{"formula": "RbAlSiO4", "sg": "Pna21", "xc": "HSE06, on the structure from r2SCAN", "ion-clamped dielectric constant from the HSE06 hybrid functional": 2.34}
{"formula": "CsMgI3 (cesium magnesium triiodide)", "sg": "No. 194", "xc": "HSE06, on the structure from r2SCAN+rVV10", "ion-clamped dielectric constant from the HSE06 hybrid functional": 3.47}